{"compound": "cubic Ba2TiPbO6", "space_group": "Fm-3m, No. 225", "method": "DFT (PBE)", "conventional cell volume (Z = 4) [Å³]": 583.6}
{"compound": "monoclinic Y2S3 (yttrium sulfide)", "space_group": "C2/m, No. 12", "method": "DFT (PBEsol)", "conventional cell volume (20 atoms) [Å³]": 499.1, "volume per atom [Å³]": 24.96}